| Compound | Symmetry | Functional | Total spin moment [μB/formula unit] |
|---|---|---|---|
| Mn3CaGe | Pmma | DFT (r2SCAN) | 0.00 |